Crystal  Symmetry  Theory  Transverse speed of sound in a polycrystal [km/s]  Elastic Debye temperature [K]
CuAgCo2  I-4m2, no. 119  EAM (force field)  2.050  291.9
Zn3CdSeS2Te  Cm, no. 8  Stillinger-Weber (force field)  2.558  295.9
CoW  Pmma, no. 51  PBEsol  2.623  376.0
CaBaH2O2At2  Cm, no. 8  PET-MAD-S 1.6 (machine-learned potential)  1.235  139.0
Zn5CdSSe5  Cm, no. 8  r2SCAN  2.263  264.7